DFT results

1. monoclinic GdO₄Rb₂Sc (P2/m): r²SCAN+U, at the ground state's structure estimated energy separation from the Ce³⁺ 5d state to the conduction band minimum -0.03 eV
2. orthorhombic BaGaLuO₂S₂ (Pnma): r²SCAN+U, at the ground state's structure estimated energy separation from the Ce³⁺ 5d state to the conduction band minimum 0.82 eV
3. Lu3Ga5O12 (Ia-3d): r²SCAN+U, at the ground state's structure estimated energy separation from the Ce³⁺ 5d state to the conduction band minimum -0.42 eV